Calculated properties

NiCl<sub>2</sub>·6H<sub>2</sub>O [C2/m]
functional: r2SCAN+U+rVV10
Neel temperature: 4.1 K
magnetic transition temperature from mean-field theory (MFT): 6.4 K
Weiss temperature: -6.4 K
bandwidth of the spin-wave dispersion: 1.7 meV
spin-wave velocity along the fastest direction: 1.3 km/s
slowest magnon speed: 0.37 km/s
experiment: Néel temperature = 5.34 K (heat capacity anomaly), Curie-Weiss temperature = -10 K (single crystal, magnetic susceptibility)

N<sub>2</sub>H<sub>6</sub>AsF<sub>5</sub> [Ama2]
functional: r2SCAN+rVV10
valence-band separation E<sub>v1</sub> − E<sub>v2</sub>: 0.10 eV